First-principles data

Calculations on V_Bi in monoclinic ordered Ca3BiAs0.5P0.5 in P2_1/c with r2SCAN+rVV10 with HSE06 band edges yield a zero-phonon line for hole capture in charge state +1 of 0.71 eV, an E_rel (h⁺ capture at q = +1) of 0.32 eV, a ⟨ħω⟩ (h⁺ capture, initial q = +1) of 21 meV, a lower-bound Huang-Rhys factor for capture of a hole by the defect with charge +1 of 14.9, a classical activation barrier to radiationless hole capture at a centre of charge +1 of 0.12 eV and an emission peak energy for radiative hole capture in charge state +1 of 0.39 eV.
With r2SCAN with HSE06 band edges, we obtain for P on N's site in Si2ON2 in Cmc21 (remark: further charges may be stable) a zero-phonon line for hole capture in charge state -2 of 5.42 eV, an E_rel (h⁺ capture at q = -2) of 2.75 eV, an emission peak energy for radiative hole capture in charge state -2 of 2.67 eV and a 300 K emission peak width (FWHM) for capture of a VBM hole by the -2 charge state of 0.94 eV.
Calculations on N_O in BaWO4-II (site 4e at 0.22 0.73 0.55) with r2SCAN with HSE06 band edges yield a zero-phonon line for electron capture in charge state 0 of 2.97 eV, a relaxation energy E_rel (electron capture, initial charge 0) of 1.30 eV, an average vibrational quantum for electron capture by a centre of charge 0 of 57 meV, a HR factor S, lower limit (e⁻ capture, charge state 0) of 22.7, a classical activation energy for non-radiative electron capture by a centre of charge 0 of 0.53 eV and a luminescence band maximum for radiative capture of an electron by the defect with charge 0 of 1.67 eV.
Calculations on Ge on Sb's site in KSb in P21/c (site 4e at 0.32 0.6 0.29) with r2SCAN+rVV10 with HSE06 band edges yield a zero-phonon line for hole capture in charge state -1 of 0.80 eV, an E_rel (h⁺ capture at q = -1) of 0.15 eV, a ⟨ħω⟩ (h⁺ capture, initial q = -1) of 14 meV, a lower-bound Huang-Rhys factor for capture of a hole by the defect with charge -1 of 11.2, a classical activation barrier to radiationless hole capture at a centre of charge -1 of 0.70 eV and an emission peak energy for radiative hole capture in charge state -1 of 0.65 eV.
Calculations on V_Pb in triclinic Pb6B10O21 in P-1 (site 2i at 0.34 0.14 0.7) with r2SCAN with HSE06 band edges (remark: further charges may be stable) yield a zero-phonon line for electron capture in charge state -1 of 2.99 eV, a relaxation energy E_rel (electron capture, initial charge -1) of 1.19 eV, an average vibrational quantum for electron capture by a centre of charge -1 of 96 meV, a classical activation energy for non-radiative electron capture by a centre of charge -1 of 0.69 eV, a luminescence band maximum for radiative capture of an electron by the defect with charge -1 of 1.80 eV and a photoluminescence linewidth at room temperature for recombination of a conduction-band electron with the defect in charge state -1 of 0.82 eV.
Calculations on F on O's site in cubic Sc2O3 in Ia-3 with DD-RSH-CAM yield a zero-phonon line for hole capture in charge state 0 of 6.39 eV, an E_rel (h⁺ capture at q = 0) of 1.31 eV, a ⟨ħω⟩ (h⁺ capture, initial q = 0) of 63 meV, a lower-bound Huang-Rhys factor for capture of a hole by the defect with charge 0 of 20.8, a classical activation barrier to radiationless hole capture at a centre of charge 0 of 4.94 eV and an emission peak energy for radiative hole capture in charge state 0 of 5.08 eV.
Calculations on interstitial Dy in Dy2ZnS4 in Pnma with r2SCAN with HSE06 band edges (remark: further charges may be stable) yield a zero-phonon line for hole capture in charge state +2 of 2.12 eV, an E_rel (h⁺ capture at q = +2) of 0.40 eV, a ⟨ħω⟩ (h⁺ capture, initial q = +2) of 28 meV, a lower-bound Huang-Rhys factor for capture of a hole by the defect with charge +2 of 14.1, a classical activation barrier to radiationless hole capture at a centre of charge +2 of 1.84 eV and an emission peak energy for radiative hole capture in charge state +2 of 1.72 eV.
With r2SCAN with HSE06 band edges, we obtain for Mn_Mg in huntite (CaMg3(CO3)4) a zero-phonon line for electron capture in charge state +1 of 4.94 eV, a relaxation energy E_rel (electron capture, initial charge +1) of 1.34 eV, an average vibrational quantum for electron capture by a centre of charge +1 of 95 meV, a classical activation energy for non-radiative electron capture by a centre of charge +1 of 2.42 eV, a luminescence band maximum for radiative capture of an electron by the defect with charge +1 of 3.60 eV and a photoluminescence linewidth at room temperature for recombination of a conduction-band electron with the defect in charge state +1 of 0.86 eV.
With r2SCAN with HSE06 band edges, we obtain for Ni_Nb in cubic ordered Cu3Ta0.5Nb0.5Se4 in F-43m a zero-phonon line for hole capture in charge state -1 of 1.31 eV, an E_rel (h⁺ capture at q = -1) of 0.06 eV, an emission peak energy for radiative hole capture in charge state -1 of 1.25 eV and a 300 K emission peak width (FWHM) for capture of a VBM hole by the -1 charge state of 0.13 eV.
Calculations on F_O in quartz-type BAsO4 (site 6c at 0.08 0.69 0.78) with r2SCAN with HSE06 band edges yield a zero-phonon line for hole capture in charge state -1 of 3.68 eV, an E_rel (h⁺ capture at q = -1) of 1.30 eV, a ⟨ħω⟩ (h⁺ capture, initial q = -1) of 86 meV, a lower-bound Huang-Rhys factor for capture of a hole by the defect with charge -1 of 15.0, a classical activation barrier to radiationless hole capture at a centre of charge -1 of 1.09 eV and an emission peak energy for radiative hole capture in charge state -1 of 2.38 eV.
Calculations on interstitial F in LiAsF6 in R-3 with r2SCAN with HSE06 band edges yield a zero-phonon line for hole capture in charge state -1 of 4.83 eV, an E_rel (h⁺ capture at q = -1) of 2.52 eV, a ⟨ħω⟩ (h⁺ capture, initial q = -1) of 28 meV, a lower-bound Huang-Rhys factor for capture of a hole by the defect with charge -1 of 89.4, a classical activation barrier to radiationless hole capture at a centre of charge -1 of 0.53 eV and an emission peak energy for radiative hole capture in charge state -1 of 2.31 eV.
With r2SCAN with HSE06 band edges, we obtain for Sb on Ge's site in Zn2Ge2As3P in C2 a zero-phonon line for hole capture in charge state 0 of 1.13 eV, an E_rel (h⁺ capture at q = 0) of 0.19 eV, a ⟨ħω⟩ (h⁺ capture, initial q = 0) of 26 meV, a lower-bound Huang-Rhys factor for capture of a hole by the defect with charge 0 of 7.4, a classical activation barrier to radiationless hole capture at a centre of charge 0 of 1.16 eV and an emission peak energy for radiative hole capture in charge state 0 of 0.94 eV.